Calculated properties

crystal	space group	functional	result
AgAu4Bi	P6/mmm	DFT (r2SCAN)	ΔE_hull 109 meV per atom; cohesive energy 3.08 eV atom⁻¹; DOS at the Fermi level 0.33 per eV per atom; Sommerfeld constant without mass enhancement 4.68 mJ/(mol K²); theoretical density 15.46 g/cm^3; energy of formation including the spin-orbit interaction 0.110 eV atom⁻¹
Bi4InAg3Ba2	P-4m2	r2SCAN+rVV10	ΔE_hull 52 meV per atom; cohesive energy 3.14 eV atom⁻¹; DOS at the Fermi level 0.23 per eV per atom; Sommerfeld constant without mass enhancement 5.3 mJ/(mol K²); theoretical density 8.53 g/cm^3; energy of formation including the spin-orbit interaction -0.447 eV atom⁻¹
MnFeP2	Pmc21	DFT (r2SCAN)	ΔE_hull 4 meV per atom; cohesive energy 4.17 eV atom⁻¹; DOS at the Fermi level 0.32 per eV per atom; Sommerfeld constant without mass enhancement 3.04 mJ/(mol K²); theoretical density 6.06 g/cm^3
Au4Pt	I4/m	DFT (r2SCAN)	ΔE_hull 22 meV per atom; cohesive energy 3.85 eV atom⁻¹; DOS at the Fermi level 0.30 per eV per atom; Sommerfeld constant without mass enhancement 3.60 mJ/(mol K²); theoretical density 19.2 g/cm^3; energy of formation including the spin-orbit interaction 0.020 eV atom⁻¹
Ag2PtBr5	Cmcm	r2SCAN+rVV10	ΔE_hull 53 meV per atom; cohesive energy 2.83 eV atom⁻¹; DOS at the Fermi level 0.06 per eV per atom; Sommerfeld constant without mass enhancement 1.12 mJ/(mol K²); theoretical density 6.24 g/cm^3; energy of formation including the spin-orbit interaction -0.340 eV atom⁻¹
MnBr4	C2/c	r2SCAN+U+rVV10	ΔE_hull 167 meV per atom; DOS at the Fermi level 0.42 per eV per atom; Sommerfeld constant without mass enhancement 4.90 mJ/(mol K²); theoretical density 4.54 g/cm^3
Au4Cu2Ca	I4/mmm	DFT (r2SCAN)	ΔE_hull 33 meV per atom; cohesive energy 3.71 eV atom⁻¹; DOS at the Fermi level 0.35 per eV per atom; Sommerfeld constant without mass enhancement 5.88 mJ/(mol K²); theoretical density 12.86 g/cm^3; energy of formation including the spin-orbit interaction -0.351 eV atom⁻¹
SnHgAg2Te2S2	Fmm2	r2SCAN+rVV10	ΔE_hull 80 meV per atom; cohesive energy 2.90 eV atom⁻¹; DOS at the Fermi level 0.015 per eV per atom; Sommerfeld constant without mass enhancement 0.32 mJ/(mol K²); theoretical density 6.21 g/cm^3; energy of formation including the spin-orbit interaction -0.186 eV atom⁻¹
PtPd4Sr	Cmmm	DFT (r2SCAN)	ΔE_hull 1 meV per atom; cohesive energy 4.42 eV atom⁻¹; DOS at the Fermi level 0.84 per eV per atom; Sommerfeld constant without mass enhancement 11.94 mJ/(mol K²); theoretical density 10.57 g/cm^3; energy of formation including the spin-orbit interaction -0.437 eV atom⁻¹
NiMgSc3	P21/m	DFT (r2SCAN)	ΔE_hull 84 meV per atom; cohesive energy 3.83 eV atom⁻¹; DOS at the Fermi level 0.69 per eV per atom; Sommerfeld constant without mass enhancement 8.15 mJ/(mol K²); theoretical density 3.33 g/cm^3
PdMnGe	P-62m	DFT (r2SCAN)	ΔE_hull 0.0 meV per atom; cohesive energy 4.14 eV atom⁻¹; DOS at the Fermi level 0.41 per eV per atom; Sommerfeld constant without mass enhancement 2.94 mJ/(mol K²); theoretical density 8.42 g/cm^3
Mo12NiSi3	Pmmm	DFT (r2SCAN)	ΔE_hull 18 meV per atom; cohesive energy 5.63 eV atom⁻¹; DOS at the Fermi level 0.45 per eV per atom; Sommerfeld constant without mass enhancement 17.0 mJ/(mol K²); theoretical density 9.26 g/cm^3
TiFeRh6	P4/mmm	DFT (r2SCAN)	ΔE_hull 17 meV per atom; cohesive energy 5.64 eV atom⁻¹; DOS at the Fermi level 0.75 per eV per atom; Sommerfeld constant without mass enhancement 14.24 mJ/(mol K²); theoretical density 10.92 g/cm^3
Ru3MgSi2	P4/mmm	DFT (r2SCAN)	ΔE_hull 33 meV per atom; cohesive energy 5.49 eV atom⁻¹; DOS at the Fermi level 0.68 per eV per atom; Sommerfeld constant without mass enhancement 9.60 mJ/(mol K²); theoretical density 8.06 g/cm^3
NiTiZr	P4/nmm	DFT (r2SCAN)	ΔE_hull 16 meV per atom; cohesive energy 5.31 eV atom⁻¹; DOS at the Fermi level 0.50 per eV per atom; Sommerfeld constant without mass enhancement 3.57 mJ/(mol K²); theoretical density 6.34 g/cm^3
Al16Rh3Sc4	P4/mmm	DFT (r2SCAN)	ΔE_hull 40 meV per atom; cohesive energy 4.56 eV atom⁻¹; DOS at the Fermi level 0.27 per eV per atom; Sommerfeld constant without mass enhancement 14.5 mJ/(mol K²); theoretical density 3.90 g/cm^3
double perovskite ReMnCa2O6	-	r2SCAN+U	ΔE_hull 0.0 meV per atom; DOS at the Fermi level 0.06 per eV per atom; Sommerfeld constant without mass enhancement 1.5 mJ/(mol K²); theoretical density 5.83 g/cm^3; energy of formation including the spin-orbit interaction -2.585 eV atom⁻¹
Cu2PtMg6	Immm	DFT (r2SCAN)	ΔE_hull 57 meV per atom; cohesive energy 2.91 eV atom⁻¹; DOS at the Fermi level 0.36 per eV per atom; Sommerfeld constant without mass enhancement 7.74 mJ/(mol K²); theoretical density 4.88 g/cm^3; energy of formation including the spin-orbit interaction -0.266 eV atom⁻¹
CdZr3H	Pm-3m	DFT (r2SCAN)	ΔE_hull 8 meV per atom; cohesive energy 4.36 eV atom⁻¹; DOS at the Fermi level 0.40 per eV per atom; Sommerfeld constant without mass enhancement 4.70 mJ/(mol K²); theoretical density 7.19 g/cm^3
Ga4Ba3Ge4	C2/m	DFT (r2SCAN)	ΔE_hull 43 meV per atom; cohesive energy 3.53 eV atom⁻¹; DOS at the Fermi level 0.26 per eV per atom; Sommerfeld constant without mass enhancement 6.7 mJ/(mol K²); theoretical density 5.74 g/cm^3
Ga3RhSc2	Fmmm	DFT (r2SCAN)	ΔE_hull 62 meV per atom; cohesive energy 4.45 eV atom⁻¹; DOS at the Fermi level 0.45 per eV per atom; Sommerfeld constant without mass enhancement 6.30 mJ/(mol K²); theoretical density 6.50 g/cm^3
PdY2Ca	Cmcm	DFT (r2SCAN)	ΔE_hull 67 meV per atom; cohesive energy 4.01 eV atom⁻¹; DOS at the Fermi level 0.87 per eV per atom; Sommerfeld constant without mass enhancement 8.20 mJ/(mol K²); theoretical density 4.62 g/cm^3
Ru2InGe	P4/mmm	DFT (r2SCAN)	ΔE_hull 86 meV per atom; cohesive energy 4.85 eV atom⁻¹; DOS at the Fermi level 0.37 per eV per atom; Sommerfeld constant without mass enhancement 3.52 mJ/(mol K²); theoretical density 10.8 g/cm^3
BaSrPt2	Amm2	DFT (r2SCAN)	ΔE_hull 54 meV per atom; cohesive energy 4.64 eV atom⁻¹; DOS at the Fermi level 0.10 per eV per atom; Sommerfeld constant without mass enhancement 0.96 mJ/(mol K²); theoretical density 9.11 g/cm^3; energy of formation including the spin-orbit interaction -0.785 eV atom⁻¹